Simulation summary

With GGA-PBEsol, we obtain for In4TeS [C2/m] a unit cell volume of 635.9 Å³ and a number of formula units Z of 4.